DFT results

## C3H11Br3InNSi (space group #14)
r²SCAN+rVV10 results
2p-projected electron count per N site in the occupied bands: 4.3
mean energy of the filled nitrogen 2p states measured from the valence band edge: -4.83 eV
1s-projected electron count per H site in the occupied bands: 0.7
mean energy of the filled hydrogen 1s states measured from the valence band edge: -5.27 eV
5s-projected electron count per In site in the occupied bands: 0.9
mean energy of the filled indium 5s states measured from the valence band edge: -5.59 eV

## scheelite-type SrZnF4
r²SCAN results
K_0: 66 GPa

## MgSn4Te5 (space group #166)
r²SCAN+rVV10 results
mean atomic volume: 30.7 Å³/atom

## Eu(SH)I (space group #186)
r²SCAN+rVV10 results
V_zz at the I nucleus: 1.11 ×10²¹ V/m²
EFG asymmetry parameter η at the I site: 0.00
abs(C_Q) for I: 18.4 MHz
highest NQR transition frequency for I: 5.53 MHz

## a-Si0.67Al0.28Sr0.05O0.622N0.792
r²SCAN with HSE06's shift results
remark: a learned potential made the glass
calculated E_g (Tauc): 4.939 eV
n (λ = 633 nm): 1.848

## Sm4SbSe3 (space group #139), biaxial ε_∥ = -3%, (001) plane
PBEsol results
density of states N(E) averaged over approximately E_F ± 0.2 eV: 4.653 states/eV per atom
spin polarization P close to the Fermi level: 98.33 %
maximum local spin moment: 5.571 μ_B
strain energy per atom: 24.58 meV atom⁻¹
mean biaxial stress (tension positive): -5.250 GPa

## monolayer BiOBr on TiN(100)
r²SCAN+rVV10 with HSE06 band edges results
remark: this method failed a lab check: a barrier's change between two contacts, against spectra
p-type Schottky barrier height: 3.841 eV

## Sc3Ag2Zn3 (space group #189)
rev-vdW-DF2 results
density of states N(E) averaged over approximately E_F ± 0.2 eV: 0.911 states/eV per atom

## Ir4Zn3Si (space group #139), Cu_Zn (14-fold site), substituted fraction x = 1/12
r²SCAN results
lattice parameter along the a axis: 4.201 angstrom
lattice parameter c: 12.00 angstrom
average nearest-neighbor distance at the 14-coordinate dopant site: 2.766 angstrom
relative change in mean atomic volume: -0.290 %

## NaLi4Cu3F12 (space group #204)
r²SCAN results
V_zz at the Na nucleus: 0.00 ×10²¹ V/m²
V_zz at the Li nucleus: 0.03 ×10²¹ V/m²
V_zz at the Cu nucleus: -17.1 ×10²¹ V/m²
EFG asymmetry parameter η at the Cu site: 0.09
abs(C_Q) for Cu: 91.1 MHz
highest NQR transition frequency for Cu: 45.6 MHz

## CoSCl (space group #59)
r²SCAN+rVV10 results
V_zz at the Co nucleus: -2.97 ×10²¹ V/m²
EFG asymmetry parameter η at the Co site: 0.58
abs(C_Q) for Co: 30.2 MHz
highest NQR transition frequency for Co: 6.24 MHz
V_zz at the S nucleus: -3.72 ×10²¹ V/m²
EFG asymmetry parameter η at the S site: 0.23

## Ba3GaAs3 (space group #62)
r²SCAN+rVV10 results
V_zz at the Ga nucleus: -4.78 ×10²¹ V/m²
EFG asymmetry parameter η at the Ga site: 0.45
abs(C_Q) for Ga: 19.7 MHz
highest NQR transition frequency for Ga: 10.2 MHz